Calculated properties

r²SCAN gives BaCuZn3 (Cmcm) an absorption of a small sphere in water (400 to 700 nm) of 17 μm²/μm³ and an absorption of a small sphere in water (700 to 1350 nm) of 4.4 μm²/μm³.
r²SCAN predicts that Sc4Ru3Ag (R-3m) has an absorption of a small sphere in water (400 to 700 nm) of 16 μm²/μm³ and an absorption of a small sphere in water (700 to 1350 nm) of 6.9 μm²/μm³.
r²SCAN gives Rh2As (Pnma) an absorption of a small sphere in water (400 to 700 nm) of 12 μm²/μm³ and an absorption of a small sphere in water (700 to 1350 nm) of 4.7 μm²/μm³.
r²SCAN gives Li3Pt2Si (I41/amd) an absorption of a small sphere in water (400 to 700 nm) of 20 μm²/μm³ and an absorption of a small sphere in water (700 to 1350 nm) of 4.9 μm²/μm³.
r²SCAN gives Sc7In3N2 (Cmmm) an absorption of a small sphere in water (400 to 700 nm) of 14 μm²/μm³ and an absorption of a small sphere in water (700 to 1350 nm) of 4.2 μm²/μm³.
r²SCAN gives Mg2PdAgAu4 (P4/mmm) an absorption of a small sphere in water (400 to 700 nm) of 24 μm²/μm³ and an absorption of a small sphere in water (700 to 1350 nm) of 2.6 μm²/μm³.
r²SCAN gives RbAu3Tl4 (P4/mmm) an absorption of a small sphere in water (400 to 700 nm) of 20 μm²/μm³ and an absorption of a small sphere in water (700 to 1350 nm) of 7.2 μm²/μm³.
r²SCAN gives MgIrPtIn (F-43m) an absorption of a small sphere in water (400 to 700 nm) of 20 μm²/μm³ and an absorption of a small sphere in water (700 to 1350 nm) of 5.8 μm²/μm³.
r²SCAN+rVV10 gives 1T'-tantalum ditelluride (C2/m) an absorption of a small sphere in water (400 to 700 nm) of 14 μm²/μm³ and an absorption of a small sphere in water (700 to 1350 nm) of 7.1 μm²/μm³.
r²SCAN predicts that VPd3 (P63/mmc) has an absorption of a small sphere in water (400 to 700 nm) of 11 μm²/μm³ and an absorption of a small sphere in water (700 to 1350 nm) of 3.8 μm²/μm³.
r²SCAN gives Ag5AuZn2 (Pbam) an absorption of a small sphere in water (400 to 700 nm) of 27 μm²/μm³ and an absorption of a small sphere in water (700 to 1350 nm) of 0.87 μm²/μm³.
r²SCAN gives Hf2ReRh (Fm-3m) an absorption of a small sphere in water (400 to 700 nm) of 13 μm²/μm³ and an absorption of a small sphere in water (700 to 1350 nm) of 4.0 μm²/μm³.
r²SCAN predicts that Nb3FeB7 (Cmcm) has an absorption of a small sphere in water (400 to 700 nm) of 15 μm²/μm³ and an absorption of a small sphere in water (700 to 1350 nm) of 3.4 μm²/μm³.
r²SCAN predicts that La2In2Sn (C2/m) has an absorption of a small sphere in water (400 to 700 nm) of 15 μm²/μm³ and an absorption of a small sphere in water (700 to 1350 nm) of 5.0 μm²/μm³.
r²SCAN predicts that CaAu2P4 (Fddd) has an absorption of a small sphere in water (400 to 700 nm) of 5.8 μm²/μm³ and an absorption of a small sphere in water (700 to 1350 nm) of 0.90 μm²/μm³.
r²SCAN gives Ta3C2 (P-3m1) an absorption of a small sphere in water (400 to 700 nm) of 12 μm²/μm³ and an absorption of a small sphere in water (700 to 1350 nm) of 5.0 μm²/μm³.